Simulation summary

At the r²SCAN level, Ba3Pd7Ga2 (space group #166) shows a volume per atom of 20.6 Å3/atom.